compound & symmetry & functional & calculated E_g^dir [eV] \\
\hline
CaMg2Sb2 & P-3m1 & HSE06 & 2.06 \\
Al2CrSe4 & P42/mnm & HSE06 & 3.00 \\